| Crystal | Symmetry | Functional | Result |
|---|---|---|---|
| Tl₃AsSe₃ | R3m | r2SCAN+rVV10 | volume of the conventional unit cell (hexagonal axes) 624.5 Å³; number of atoms in the cell 21 |
| In₆PN₅ | P31m | DFT-PBEsol | unit cell volume 201.9 Å³; number of formula units Z 1; volume per atom 16.83 Å³ |
| SnZr₃ | P6₃/mmc | DFT-PBEsol | conventional cell volume 172.1 Å³; number of atoms in the cell 8; volume per atom 21.52 Å³ |
| HgCdSeTe | I-4m2 | Stillinger-Weber (force field) | unit cell volume 984.9 Å³; number of formula units Z 8 |